Simulation summary

Sc2TiRu5Si2 (P4/mbm) was studied in r²SCAN, where its distance between the nearest ruthenium and silicon atoms equals 2.34 Å, its distance between the nearest titanium and ruthenium atoms equals 2.63 Å and its distance between the nearest scandium and silicon atoms equals 2.74 Å.
MgIn3Ga4 (C2/m) was studied in r²SCAN, where its ratio of absorption cross-section to particle volume for a small sphere suspended in water at wavelengths of 400 to 700 nm equals 4.7 μm²/μm³ and its ratio of absorption cross-section to particle volume for a small sphere suspended in water at wavelengths of 700 to 1350 nm equals 1.4 μm²/μm³.